DFT results

At the r2SCAN+rVV10 level, Y6BiSb5 (C2/m) shows an optical reflectivity R at 450 nm of 39 %, an optical reflectivity R at 550 nm of 39 %, an optical reflectivity R at 633 nm of 40 % and an optical reflectivity R at 650 nm of 40 %.

At the r2SCAN+rVV10 level, cubic cobalt aluminide (111)/trigonal SrMg2Bi2(0001) shows a shortest distance across the interface of 2.50 Å and an interface dipole potential step ΔV of 1.34 eV.

At the PET-MAD-S 1.6 (machine-learned potential) level, ZnIn3PTe2Se2 (P1) shows a cell volume per atom of 29.6 Å^3/atom.

At the r2SCAN with HSE06 band edges level, Hg vacancy in AgCuHgSiSe4 (I-4) (remark: further charges may be stable) shows a (2-/-) level relative to the valence band maximum of 0.23 eV and a (2-/-) level's depth below the conduction band minimum of 0.62 eV.

At the DFT-r2SCAN level, As4GeS8 (F-43m, #216) shows a wavenumber of the most intense infrared band of 364 cm-1, an integrated IR intensity (strongest peak) of 2290 km/mol, a total infrared intensity of 8201 km/mol and a highest polar longitudinal optical phonon frequency of 388 cm-1.

At the DFT-r2SCAN level, MnPd12V3 (P4/mmm, #123) shows a shortest V–Pd distance of 2.67 Å, a shortest Mn–Pd distance of 2.73 Å and a NN Pd–Pd separation of 2.73 Å.

At the r2SCANh level, BaCa11Si4Se10 (P21/m) shows a calculated Eg^dir of 1.30 eV, a calculated band gap including spin-orbit coupling of 1.30 eV, a ρ of 3.58 g/cc and a ΔE vs. competing phases of 37 meV/atom.

At the DFT-r2SCAN level, AuCaPdY (Amm2, #38) shows a Bader partial charge averaged over Ca sites of 1.38 e, a Bader partial charge averaged over Y sites of 1.68 e, a Bader partial charge averaged over Pd sites of -1.50 e and a Bader partial charge averaged over Au sites of -1.55 e.